| Crystal | Symmetry | System | Theory | Electron mobility calculated with full electron–phonon matrix elements [cm2/V·s] |
|---|---|---|---|---|
| AlZnCdCuTe4 | I-4 | carriers: electrons | full matrix elements in PBEsol, on HSE06's bands | 1300 |